Computed values

HSE06+SOC gives the AlGaAs (50% Al)/In₀.₃₁₂₅Al₀.₆₈₇₅As₀.₇₅P₀.₂₅ interface on GaAs(001) an electron barrier from the first layer into the second of -0.199 eV, a hole barrier from the first layer into the second of 0.082 eV, a computed first layer's gap of 1.956 eV and a computed second layer's gap of 1.839 eV.
r2SCAN with HSE06 band edges predicts that V vacancy in AlV3O9 (C2/c) (site 8f at 0.12 0.1 0.18, in the growth that favours it most) (remark: further charges may be stable) has a formation energy with Fermi level at valence band top (charge +2) of 2.14 eV, a formation energy with Fermi level at valence band top (charge +1) of 3.19 eV, a formation energy with Fermi level at valence band top (charge 0) of 5.84 eV, a formation energy with Fermi level at valence band top (charge -1) of 7.52 eV, a formation energy with Fermi level at valence band top (charge -2) of 10.75 eV and a formation energy with Fermi level at valence band top (charge -3) of 14.38 eV.
r2SCAN+U predicts that RbCrMoF₆ (C2/c) has a volume of 18 Å³/atom.
r2SCAN+SOC predicts that BaCu₂SnS₄ (C2) (remark: The undoped crystal's own electrons and holes change the coefficient by 10 μV/K or more up to 10¹⁸ per cm³ at 900 K, and the second set's often at heavier doping and lower temperature too. Those values hang on the gap, and on giving electrons and holes the same relaxation time. r2SCAN usually makes a gap too narrow. HSE06 gives these bands a gap of 2.13 eV) has a undoped conductivity over relaxation time (900 K) of 0.0054 ×10¹⁸ per Ω m s.
EV93 gives ZnGeP₂ (Fdd2) a computed band gap of 1.6 eV. Experimentally, ZnGeP2 (chalcopyrite, I-42d) has a band gap of 2.2 eV (0 K, direct).
HSE06+D3 predicts that TaO₂H (R3m) has a density of 9.011 g/cm³, a mean distance to the nearest neighbour of 1.931 Å, a lattice constant a of 3.028 Å, a lattice constant c of 14.89 Å and a mean distance from the O site to its 6 nearest neighbours of 2.115 Å.
r2SCAN+U gives Sr₂BiFeO₆ (I4/m) a hole mass (in the ab plane) of 0.60 m_e.
DFT-r2SCAN gives Y₃SiN (Cmcm) an elastic constant (C44) of 64.4 GPa, an elastic constant (C55) of 68.9 GPa and an elastic constant (C66) of 74.3 GPa.
DFT-r2SCAN predicts that a (010)-oriented Ba₂ZnSb₂ surface (Ibam) has a surface ionization energy of 2.9 eV.
GW (G0W0@HSE06) gives CaC2-type BaO₂ (under biaxial strain of -1.5% in the (110) plane) a computed smallest direct gap of 4.393 eV.
DFT-r2SCAN predicts that YAuZn₃ (P2₁/m) has a volume of 18 Å³/atom.
r2SCAN+rVV10 predicts that a random alloy of Ge₀.₇₃₃Pt₀.₂₆₇Te (R3m) has an energy of formation of 0.0 eV/atom.
r2SCAN+U shifted to the HSE06 gap predicts that BaMn(CO₃)₂ (R-3) has a refractive index at 589 nm (across c) of 1.77 and a refractive index at 589 nm (along c) of 1.59.
DFT-r2SCAN predicts that TiNbPt₂ (P4/mmm) has a volume of 16 Å³/atom.
r2SCAN+U predicts that MgTaV₂O₆ (P1) has an elastic constant (C44) of 86.7 GPa, an elastic constant (C55) of 82.3 GPa, an elastic constant (C66) of 79.8 GPa, an elastic constant (C14) of 0.5 GPa, an elastic constant (C15) of -0.2 GPa and an elastic constant (C16) of 3.3 GPa.
DFT-r2SCAN gives ordered Mg₀.₁₂₅Hg₀.₅Zn₀.₃₇₅Te (P3m1) an energy of formation of -0.4 eV/atom.
rVV10 gives C₃H₇PO₂ (P-1) (pressurized to 3 GPa) a hole mass (harmonic mean over directions) of 1.780 m_e.
DFT-r2SCAN predicts that BaCaAl4O8 (Imm2) has a largest Pockels coefficient of 1.01 pm/V, a largest n3r of 4.96 pm/V and a largest n3r over the permittivity along the field of 0.48 pm/V.
r2SCAN+U predicts that Mg₃Ni₃MnO₈ (R-3m) has an energy of formation of -2.1 eV/atom.
HSE06+SOC predicts that AuP (Imma) has a undoped Seebeck coefficient (a, 900 K) of -110 μV/K, a undoped Seebeck coefficient (b, 900 K) of -536 μV/K and a undoped Seebeck coefficient (c, 900 K) of -308 μV/K.
r2SCAN with HSE06 band edges gives Li substituting for Sr in SrBe₂N₂ (I4/mcm) (defect formation energy minimized over growth conditions) (remark: further charges may be stable) a formation energy with Fermi level in mid gap of 1.84 eV.
SCAN predicts that Nb (Im-3m) has an isotropic Poisson's ratio of 0.460, an elastic constant C11 of 248 GPa, an elastic constant C12 of 142 GPa and an elastic constant C13 of 142 GPa. As measured, it has a Poisson's ratio of 0.38 (annealed), a C11 of 246.2 GPa (bcc, 298 K) and a C12 of 134 GPa (single crystal, 298 K, adiabatic).
r2SCAN+SOC gives Bi substituting for Sb in HgSb₂ (P-3m1) (16.7% Bi-doped) a density of states within about 0.4 eV of the Fermi level of 0.344 states/eV per atom.
DFT-r2SCAN gives Ca₂Zn₂In₃ (Cmcm) a resistivity times mean free path along worst axis of 31.9 ×10⁻¹⁶ Ω m².